Calculations on YNbIr2Sb2 (space group Pmn21) with r2SCAN meta-GGA yield an E_f of -0.89 eV/atom.
With r2SCAN meta-GGA, we obtain for Rb3Li2TiF9 (space group P-3m1) an E_f of -3.33 eV/atom.
With HSE06 hybrid DFT, we obtain for W5N6 (space group P63/mcm) an E_f of -0.39 eV/atom.
With r2SCAN meta-GGA, we obtain for Mn2FeGa (space group P4/mmm) an E_f of -0.12 eV/atom.
With r2SCAN+rVV10, we obtain for ordered Cs1.5Rb1.5Bi (space group P3m1) an E_f of -0.50 eV/atom.
Calculations on Cs2NpO2Se2 (space group C2/m) with r2SCAN+rVV10 yield an E_f of -2.16 eV/atom.
Calculations on rubidium tungstate (Rb2WO4) (space group Pnma) with r2SCANh yield an E_f of -2.33 eV/atom.
Calculations on Tc(HF2)F4 (space group P-1) with r2SCAN+rVV10 yield an E_f of -2.12 eV/atom.
With r2SCAN meta-GGA, we obtain for Sc2MgC (space group R-3m) an E_f of -0.45 eV/atom.
With r2SCAN+rVV10, we obtain for K4IrCuSn9 (space group Fmm2) an E_f of -0.19 eV/atom.
With r2SCAN meta-GGA, we obtain for CuScS2 (space group Pnma) an E_f of -1.48 eV/atom.
Calculations on Ba2WPN5 (space group P4/nmm) with r2SCAN meta-GGA yield an E_f of -0.67 eV/atom.
Calculations on C11H10N2O3 (space group P21/m) with r2SCAN+rVV10 yield an E_f of -0.18 eV/atom.
Calculations on RbTlMnBr6 (space group P-31c) with r2SCAN+U+rVV10 yield an E_f of -0.96 eV/atom.
With r2SCAN meta-GGA, we obtain for BaPd2Si (space group Pmmn) an E_f of -0.75 eV/atom.
With SevenNet-l3i5 (machine-learned potential), we obtain for ZrFeS2 (space group Pmma) (remark: not the ground state) an E_f of -0.82 eV/atom.
With MS-PBEl, we obtain for Ba3RuO5 (space group Immm) (remark: doubtful: it includes the strain energy of another functional's geometry) an E_f of -2.10 eV/atom.
Calculations on Zr2NiAs (space group Amm2) with r2SCAN meta-GGA yield an E_f of -0.91 eV/atom.
With r2SCAN meta-GGA, we obtain for KSi2O3N (space group P6322) an E_f of -2.40 eV/atom.
With r2SCAN meta-GGA, we obtain for Sc4Ir2Al (space group R-3m) an E_f of -0.83 eV/atom.
With r2SCAN meta-GGA, we obtain for Na2CaHfS4 (space group P2/m) an E_f of -1.87 eV/atom.
Calculations on Na3NpO4 (space group Fmmm) with r2SCAN meta-GGA yield an E_f of -2.54 eV/atom.
Calculations on La2CoCuAg (space group P21/m) with r2SCAN meta-GGA yield an E_f of -0.13 eV/atom.
Calculations on TlFeO(CO3) (space group Pbcm) with r2SCAN+U yield an E_f of -1.43 eV/atom.
Calculations on potassium metasilicate (K2SiO3) (space group P21/c) with r2SCAN meta-GGA yield an E_f of -2.53 eV/atom. Experimentally, K2SiO3 (phase not stated) has a formation enthalpy of -1548.1 kJ/mol, or -2.6741 eV/atom (single crystal, 298.15 K, HF solution calorimetry).
Calculations on Fe3CrO6 (space group Cm) with HSE06 hybrid DFT yield an E_f of -1.88 eV/atom.
Calculations on Tl4InBr5 (space group I4/m) with vdW-DF2 (remark: doubtful: it includes the strain energy of another functional's geometry) yield an E_f of -1.22 eV/atom.
Calculations on strontium germanate (SrGeO3) (space group P21/c) with r2SCAN meta-GGA yield an E_f of -2.43 eV/atom.
With r2SCAN meta-GGA, we obtain for Zr2V3Cr (space group R-3m) an E_f of 0.06 eV/atom.
With r2SCAN meta-GGA, we obtain for anti-CdI2-type dititanium oxide (no spin) an E_f of -1.98 eV/atom.
Calculations on Sc2ZrNi3 (space group Cmmm) with r2SCAN meta-GGA yield an E_f of -0.42 eV/atom.
With r2SCAN+rVV10, we obtain for lanthanum oxybromide (LaOBr) (space group P4/nmm) an E_f of -3.33 eV/atom.